{"compound": "Tl2SeO3", "space_group": "Cm", "method": "r2SCAN+rVV10", "bulk elastic modulus [GPa]": 24}
{"compound": "NaTlFe2O6", "space_group": "P2_1", "method": "r2SCAN+U", "calculated smallest direct band-gap energy Eg,dir [eV]": 0.58}
{"compound": "LuNiSb", "space_group": "F-43m", "system": "on the lattice of TiNiSb", "method": "AM05", "max. atomic spin moment ms [μ_B]": 0.000}
{"compound": "zincite (ZnO)", "method": "PET-OMAD-S (machine-learned potential)", "bulk elastic modulus [GPa]": 143, "experiment": "bulk modulus = 144 GPa"}
{"compound": "KCu2Mo2Cl9", "space_group": "P-6", "method": "r2SCAN meta-GGA", "cell volume per atom [Å3/atom]": 26}
{"compound": "TaNb2", "space_group": "Fd-3m", "system": "on the lattice of TaV2", "method": "r2SCAN meta-GGA", "lowest Γ-point phonon frequency excluding acoustic modes (imaginary reported as negative) [cm⁻¹]": 157.8, "electron-phonon coupling parameter": 0.304, "mean free path of electrons at 300 K [nm]": 9.665}
{"compound": "CsCu3O2", "space_group": "P-3m1", "method": "HSE06 hybrid DFT", "calculated smallest direct band-gap energy Eg,dir [eV]": 3.00}
{"compound": "BiNiSe", "space_group": "P2_13", "method": "r2SCAN+rVV10", "max. atomic moment [μ_B]": 0.08, "magnetic polarization J [T]": 0.02, "Fermi-level spin polarization magnitude [%]": 21, "E(lowest non-FM order) − E(FM) [meV per magnetic atom]": 0.0}